Crystal & Space group & Case & Functional & Result & measured \\
\hline
MgZrP2 & R-3m & - & r2SCAN & T$_{vis}$ of a 10 nm film 44 %; hyperbolic spectral bandwidth Δ(ħω) 0.00 eV; mean interband ε″ (800–2500 nm) 7.9 & - \\
Pb6S5Te & C2/m & (010) surface, 12.8 Å film & HSE06 & mean nearest-neighbour (NN) spacing 2.756 angstrom; slab thickness between the outermost nuclei 11.27 angstrom; minimum distance between any two atoms 2.690 angstrom & - \\
Pt6CuSb & I4/mmm & - & PBEsol & average volume per atom 15.3 Å^3/atom & - \\
NbTa$_2$Sb & P4$_2$/mmc & - & SOGGA11 & E$_{form}$ -0.23 eV atom⁻¹ & - \\
W$_3$V & Immm & - & PBEsol & lowest zone-centre optic mode frequency (negative when imaginary) 159.1 cm⁻¹; e-ph coupling constant 0.174; electron mean free path λ (300 K) 24.55 nm & - \\
Nb$_3$S & Pm$\bar{3}$n & - & AM05 & average volume per atom 15.7 Å^3/atom & - \\
CeTl$_2$KBr$_6$ & P2$_1$/c & - & r2SCAN+U & nearest-neighbour bond length d(Ce–Br) 2.92 angstrom; nearest-neighbour bond length d(K–Br) 3.23 angstrom; nearest-neighbour bond length d(Tl–Br) 3.26 angstrom & - \\
SnSrN$_2$ & I$\bar{4}$2d & - & r2SCAN & high-frequency dielectric constant ε$_∞$ 5.85; vibrational part of the static dielectric constant 9.07; refraction index 2.42; optical anisotropy Δn 0.059; optical reflectivity at photon energies below E$_g$ 0.172; α$_{el}$ 10.0 Å³ per formula unit & - \\
LuHCl & R-3m & - & r2SCAN+rVV10 & T$_{vis}$ of a 10 nm film 54 %; hyperbolic spectral bandwidth Δ(ħω) 0.30 eV; mean interband ε″ (800–2500 nm) 4.6 & - \\
La$_2$O$_4$ & C2/m & - & r2SCAN & 5d orbital population per La atom (occupied states) 1.1; centre of gravity of the occupied La 5d states with respect to the top of the valence band -2.20 eV; 4f orbital population per La atom (occupied states) 0.2; centre of gravity of the occupied La 4f states with respect to the top of the valence band -1.28 eV; 2p orbital population per O atom (occupied states) 4.5; centre of gravity of the occupied O 2p states with respect to the top of the valence band -2.08 eV & - \\
Sr$_3$Na$_3$P$_2$Sb & P$\bar{6}$2m & - & PBEsol & lowest zone-centre optic mode frequency (negative when imaginary) 75.58 cm⁻¹ & - \\
TiS$_2$ (titanium disulfide) & I$\bar{4}$2d & - & GLLB-SC & average electron effective mass 1.33 m0 & TiS2 (C6 (CdI2 type), P-3m1): electron mass 1.5 m_e (9e+20 carriers per cm³, 298 K, n-type, slightly Ti-rich) \\